Calculated properties

At the DFT (r2SCAN) level, an orthorhombic SrO3(100) slab in Aea2, orthorhombic (remark: on (100), next to O) shows an energy of CH4's fragments side by side in r2SCAN of -1.57 eV.

According to DFT (r2SCAN), a tetragonal Ti3CaN4(100) slab in I4/mmm, tetragonal (remark: on (100), C next to Ti, H to N) has an energy of CH4's fragments side by side in r2SCAN of 0.68 eV.